DFT results

When Pb₂PuO₅ (space group C2/m, no. 12) is calculated with DFT-r2SCAN, the total spin moment per formula unit is 0.00 μB.
When K₂CdSiO₄ (space group Pc, no. 7) is calculated with DFT-r2SCAN, the net moment per formula unit is 0.00 μB.
When Y₅SnSe₄ (space group I4/m, no. 87) is calculated with r2SCAN+rVV10, the total magnetic moment per formula unit is 0.00 μB.
When VFeH (space group P4/nmm) is calculated with DFT-r2SCAN, the total spin moment is 0.00 μB per formula unit.
When ZrV₂Te₄ (space group Cm, no. 8) is calculated with DFT-PBEsol, the total magnetic moment is 0.04 μB/formula unit.
When TiTa₂WCo₈ (space group P3m1, no. 156) is calculated with DFT-PBEsol (remark: doubtful; another spin order may be lower), the net moment per formula unit is 2.07 μB.
When Sr₂CaP₂ (space group Cmc2₁, no. 36) is calculated with DFT-r2SCAN, the total spin moment is 0.00 μB per formula unit.
When Y₄In₂Se₇ (space group C2/m, no. 12) is calculated with r2SCAN+rVV10, the net moment is 0.00 μB/formula unit.
We ran DFT-r2SCAN on Sc₂O (space group Fd3̄m, no. 227) and found that its magnetic moment is 0.00 μB/formula unit.
We ran DFT-r2SCAN on ScNb₃O₆ (space group P6₃/mcm, no. 193) and found that its total magnetic moment is 0.00 μB per formula unit.
We ran DFT-PBEsol on SnFe₃Ge₂ (space group P6/mmm, no. 191) (remark: other calculations of this phase find no net moment) and found that its magnetic moment per formula unit is 3.38 μB.
When La₃Mn₂Sb₃O₁₄ (space group R3̄m, no. 166) is calculated with DFT-HSE06 (remark: other calculations of this phase find no net moment), the net magnetic moment is 10.00 μB per formula unit.
When Fe₂BiNbO₆ (space group R3, no. 146) is calculated with TASK (remark: another spin order may be lower), the magnetic moment is 8.0 μB/formula unit.
We ran DFT-r2SCAN on Sm₃NbO₇ (space group Amm2, no. 38) (remark: 4f moments left out) and found that its total magnetic moment is 0.00 μB/formula unit.
When Y₃C₄I₂ (space group P2/c, no. 13) is calculated with rev-vdW-DF2, the net moment is 0.00 μB/formula unit.
We ran r2SCAN+U on NiAl(BO₃)₂ (space group P1̄, no. 2) and found that its net moment is 0.00 μB/formula unit.